Computed values

At the DFT-r2SCAN level, rhombohedral RhRu3Y2 [R-3m] shows a DOS at the Fermi level of 0.79 per eV per atom.

At the r2SCAN+rVV10 level, orthorhombic La2Te5 [Cmcm] shows a DOS at the Fermi level of 0.18 per eV per atom.

According to DFT-r2SCAN, ThRu3Si2 [P6/mmm] has a DOS at the Fermi level of 0.52 per eV per atom.

At the DFT-r2SCAN level, AgCo2Te4 [Fd-3m] shows a DOS at the Fermi level of 0.35 per eV per atom.

At the r2SCAN+rVV10 level, Am2Bi [I4/mmm] shows a DOS at the Fermi level of 0.55 per eV per atom.

At the DFT-r2SCAN level, orthorhombic Ga4AuRhY2 [Amm2] shows a DOS at the Fermi level of 0.37 per eV per atom.

At the r2SCAN+U+rVV10 level, hexagonal Cu3BrCl3 [P63/m] shows a DOS at the Fermi level of 0.73 per eV per atom.

At the r2SCAN+rVV10 level, rhombohedral MnBi3Ag3Se8 [R-3m] shows a DOS at the Fermi level of 0.35 per eV per atom.

At the DFT-r2SCAN level, rhombohedral PdHf4C3 [R-3m] shows a DOS at the Fermi level of 0.37 per eV per atom.

At the DFT-r2SCAN level, Y3HfRu4 [P4/mmm] shows a DOS at the Fermi level of 0.52 per eV per atom.

At the DFT-r2SCAN level, rhombohedral V8NbZr3 [R3m] shows a DOS at the Fermi level of 1.53 per eV per atom.

At the r2SCAN+U level, monoclinic Cr2ScAgO7 [C2] shows a DOS at the Fermi level of 0.044 per eV per atom.

According to DFT-r2SCAN, orthorhombic V4Si2C [Pbam] has a DOS at the Fermi level of 0.57 per eV per atom.

At the DFT-r2SCAN level, SrPd2Sn3 [C2/m] shows a DOS at the Fermi level of 0.33 per eV per atom.

At the DFT-r2SCAN level, monoclinic Ti2Te2S [P21/m] shows a DOS at the Fermi level of 0.44 per eV per atom.

According to DFT-r2SCAN, tetragonal Co4ScBaP4 [P4/mmm] has a DOS at the Fermi level of 0.45 per eV per atom.